{"compound": "Al₂Co₆Fe₃In", "space_group": "Immm", "method": "r2SCAN", "remark": "another spin order may be lower", "total spin moment [μB/formula unit]": 15.44}
{"compound": "Cu4Fe2O5", "space_group": "Pc", "method": "r2SCAN+U", "net magnetic moment [μB/formula unit]": 0.00}
{"compound": "InNa₅S₄", "space_group": "P2₁", "method": "r2SCAN", "total magnetic moment per formula unit [μB]": 0.00}
{"compound": "Mo3Fe2CoB3", "space_group": "Amm2", "method": "PBE", "remark": "another spin order may be lower", "net moment per formula unit [μB]": 2.81}
{"compound": "NbRhSn", "space_group": "F-43m", "method": "r2SCAN", "magnetic moment [μB per formula unit]": 0.00}
{"compound": "PbSe₂Sn", "space_group": "Cm", "method": "vdW-DF3-opt2", "net moment per formula unit [μB]": 0.00}
{"compound": "AlCuMg₂Te₄", "space_group": "I4̄2m", "method": "r2SCAN", "net magnetic moment [μB per formula unit]": 0.00}
{"compound": "Zr4FeSe", "space_group": "Pnma", "method": "r2SCAN", "net moment [μB/formula unit]": 0.00}
{"compound": "Ag₄AlI₃Te₂", "space_group": "I4̄m2", "method": "r2SCAN+rVV10", "net magnetic moment [μB per formula unit]": 0.00}
{"compound": "CsHgAs", "space_group": "P4/nmm", "method": "r2SCAN+rVV10", "total spin moment [μB per formula unit]": 0.00}
{"compound": "FeNiSi₂", "space_group": "P2₁", "method": "r2SCAN", "remark": "the magnetic order is undecided", "magnetic moment [μB per formula unit]": 0.00}
{"compound": "Rb2BiAs", "space_group": "P212121", "method": "r2SCAN+rVV10", "total magnetic moment [μB per formula unit]": 0.00}